Simulation summary

CeAl2AmO6 (Imm2) / r2SCAN+U / Al–O nearest-neighbor distance: 1.89 Å / Ce–O nearest-neighbor distance: 2.40 Å / Am–O nearest-neighbor distance: 2.41 Å
intermetallic Ni₄Zn₃Ga (Pmma) / r²SCAN / Ni–Zn nearest-neighbor distance: 2.45 Å / Ni–Ga nearest-neighbor distance: 2.48 Å